DFT results

## MgZn5O6 [P3m1]
PET-MAD-S 1.6 (machine-learned potential) results
conventional cell volume: 141.6 Å³
number of atoms in the cell: 12